Simulation summary

| crystal | symmetry | theory | total magnetic moment per atom [μB per atom] |
|---|---|---|---|
| CuMn2(AsO4)2 | P-1 | r²SCAN+U | 0.00 |